Computed values

At the r2SCAN level, Sr2Pd4GeBi3 (P-4m2, #115) shows an average Bader charge of Sr of 1.44 e, an average Bader charge of Pd of -0.66 e, an average Bader charge of Ge of -0.12 e and an average Bader charge of Bi of -0.04 e.
At the HSE06 with spin-orbit coupling level, PbHgB4C16N16 (P-3m1) shows a HSE06 band-gap energy (SOC included) of 5.64 eV, a VBM spin splitting (HSE06) of 0.000 meV, a linear spin-splitting coefficient at the valence band maximum (HSE06) of 0.00 eV Å, a proportion of Rashba-type spin texture at the VB edge calculated with HSE06 of 0.00 %, a CB-edge spin splitting Δc from HSE06 of 0.000 meV and a HSE06 k-linear spin-splitting coefficient at the CBM of 0.00 eV Å.
At the PBEsol+DMFT level, PtPd3Co4 (I4/mmm) shows a highest long-lived on-site d-electron moment in the paramagnetic (PM) phase of 1.712 μB and a max. d-shell μ_inst of 1.929 μB.
According to r2SCAN, AuGaS2 (Cc) (at 300 K) has a cubic anharmonic force as a percentage of the harmonic force at classical thermal displacements of 19, a percentage contribution of four-phonon processes to the scattering of heat-carrying phonons of 24 and a Wigner coherence term as a percentage of total κL of 2.
According to r2SCAN, SrBiCuS3 (P21/m) has a modulus of rigidity (G) of 28.2 GPa, a Young's modulus of 72.3 GPa, a Poisson coefficient of 0.28, a crystal density of 5.32 g/cm3, a bulk modulus −V(∂P/∂V) of 55.0 GPa and an elastic anisotropy (universal index) of 0.55.
At the r2SCAN+rVV10 level, Sr2LaYS4 (P2/m, #10) shows a bulk modulus B0 of 73 GPa.
At the r2SCAN level, KLaFe(CN)6 (P-31c, #163) shows a highest polar longitudinal optical phonon frequency of 2110 cm-1.
At the r2SCAN+rVV10 shifted to the HSE06 gap level, KHo2CuSe4 (Cmcm, #63) shows a na(589 nm) of 2.75, a n (E ∥ b, λ = 589 nm) of 2.67 and a refractive index nc at 589 nm of 2.80.